Calculated properties

crystal & symmetry & theory & Mn 3d orbital occupancy per atom & band center ε_3d − E$_{VBM}$ of occupied Mn states [eV] & Cr 3d orbital occupancy per atom & band center ε_3d − E$_{VBM}$ of occupied Cr states [eV] & Hf 5d orbital occupancy per atom & S 3p orbital occupancy per atom \\
\hline
MnCr$_2$HfS$_6$ & R3, No. 146 & r²SCAN & 5.3 & -2.74 & 4.7 & -2.66 & 2.6 & 4.7 \\